Calculated properties

Ti2Cu3 in I4/mmm by SevenNet-l3i5 (machine-learned potential) → conventional cell volume 139.5 Å³, number of atoms in the cell 10
rubidium sodium copper sulfide (RbNa$_2$CuS$_2$) in I4/mmm by PBEsol → conventional cell volume (Z = 2) 320.4 Å³
perovskite-type BDyRh₃ by r²SCAN → conventional cell volume (5 atoms) 72.50 Å³
Ge1 O4 Sn1 in Pmn2$_1$ by rigid-ion Morse (force field) → conventional cell volume 127.7 Å³, number of formula units Z 2
nickel platinum oxide (Ni$_2$PtO$_4$) in Pbam by r2SCAN+U → conventional cell volume (14 atoms) 147.7 Å³
CoPt2Ni in Pmmm by PBEsol → conventional cell volume (4 atoms) 51.49 Å³
magnesium zinc hafnium oxide (MgZnHfO$_4$) in Cm by PBEsol → conventional cell volume 180.1 Å³, number of formula units Z 2
Hf4 Se1 Te3 in C2 by r²SCAN → conventional cell volume 360.2 Å³, number of formula units Z 2
S2 Se1 Si1 Tl2 in P-1 by r2SCAN+rVV10 → conventional cell volume (12 atoms) 320.2 Å³
cadmium antimonide (CdSb$_4$) in P2$_1$/c by PET-OMat-S (machine-learned potential) → conventional cell volume 339.9 Å³, number of formula units Z 2
strontium magnesium iodide (Sr$_2$MgI$_6$) in C2/m by r2SCAN+rVV10 → conventional cell volume (18 atoms) 754.9 Å³, volume per atom 41.94 Å³
Sr-Pd-Cu compound SrPd$_6$Cu$_6$ in Immm by r²SCAN → conventional cell volume (26 atoms) 379.6 Å³
zinc vanadium oxide (ZnV$_2$O$_6$) in I4$_1$/amd by r2SCAN+U → conventional cell volume (Z = 4) 828.0 Å³
HfSnPtS6 in P312 by r2SCAN+rVV10 → conventional cell volume (9 atoms) 199.6 Å³
Fe-Pd-Ni compound Fe$_6$PdNi in P4/mmm by PET-OMat-S (machine-learned potential) (remark: doubtful: it relaxed to a cell whose proportions differ from the given one's by over 8%) → conventional cell volume (8 atoms) 97.76 Å³, volume per atom 12.22 Å³
Ca2SnS2O2 in Pbam by r²SCAN → conventional cell volume 253.6 Å³, number of formula units Z 2
Ca-Mg-Pd compound CaMg$_4$Pd in Cmcm by r²SCAN → conventional cell volume 565.7 Å³, number of atoms in the cell 24
yttrium aluminum silicide (YAl$_2$Si$_2$) in P-3m1 by PBE → conventional cell volume (5 atoms) 100.8 Å³, volume per atom 20.15 Å³
Ti-Ru-Cu compound Ti$_5$Ru$_4$Cu in P4/mmm by r²SCAN → conventional cell volume (Z = 1) 143.9 Å³
U-Au compound UAu$_2$ in P6/mmm by PBEsol (remark: not the ground state) → conventional cell volume 58.25 Å³, number of formula units Z 1
K-Ba-Bi compound KBaBi in P6$_3$/mmc by r2SCAN+rVV10 → conventional cell volume 240.2 Å³, number of atoms in the cell 6
zinc-blende GaN in F-43m by PBEsol → conventional cell volume 90.91 Å³, number of formula units Z 4
mercury neptunium oxide (Hg$_2$NpO$_4$) in P-1 by r2SCAN+rVV10 → conventional cell volume (7 atoms) 115.5 Å³, volume per atom 16.50 Å³
LiOsCl6 in P-1 by r²SCAN → conventional cell volume (Z = 1) 182.4 Å³, volume per atom 22.80 Å³
Cd1 Mg1 Se1 Te1 in R3m by PBEsol → conventional cell volume (hexagonal axes) 362.9 Å³, number of formula units Z 3, volume per atom 30.24 Å³
Mg-V-Ru compound MgVRu$_2$ in P4/mmm by r²SCAN → conventional cell volume (Z = 1) 56.30 Å³
scandium sulfide (Sc$_2$S$_3$) in R-3c by r2SCAN+D3(BJ)-ATM → conventional cell volume (hexagonal axes) 628.3 Å³, number of formula units Z 6
Ni-Al compound NiAl$_7$ in I4/mmm by PET-OMAD-S (machine-learned potential) → conventional cell volume 238.8 Å³, number of formula units Z 2
Co-Pd-Pt compound CoPdPt in C2/m by r²SCAN → conventional cell volume 167.4 Å³, number of atoms in the cell 12, volume per atom 13.95 Å³
indium zirconium bromide (In$_2$ZrBr$_6$) in I4/m by r2SCAN+rVV10 → conventional cell volume 565.4 Å³, number of formula units Z 2
Al2 As1 B2 P3 in P3m1 by r²SCAN → conventional cell volume 131.8 Å³, number of formula units Z 1, volume per atom 16.47 Å³
cesium actinium telluride (CsAcTe$_2$) in R-3m by r²SCAN → conventional cell volume (hexagonal axes, 12 atoms) 560.6 Å³